Calculated properties

the a-Ta0.7Si0.3O2.35/gallium nitride heterojunction was studied in r²SCAN (remark: a learned potential made the glass), where its insulator density equals 5.440 g/cm³ and its insulator's optical permittivity equals 3.288. Mo3InMn2Se8 in R-3m was studied in derived from Berry phases for the Born charges (r2SCAN), where its mean Born charge of In equals 3.45 e. Within r2SCAN shifted to the HSE06 gap with spin–orbit coupling, Bi5AgBa8 in I-4 is found to have a calculated onset above band gap of 0.09 eV, an onset of direct absorption at 10 per μm of 1.16 eV, a direct absorption at 589 nm of 41 per μm and an efficiency of an ideal solar cell 0.5 μm thick by direct absorption of 24.8 %. Within r²SCAN, silver(I) metaphosphate in P2_1/c is found to have an electrons per atom (filled shells, Ag 4d) of 9.9, a band centre from the valence band top (filled shells, Ag 4d) of -1.42 eV, an electrons per atom (filled shells, P 3p) of 1.1, a band centre from the valence band top (filled shells, P 3p) of -6.82 eV, an electrons per atom (filled shells, O 2p) of 4.9 and a band centre from the valence band top (filled shells, O 2p) of -4.29 eV.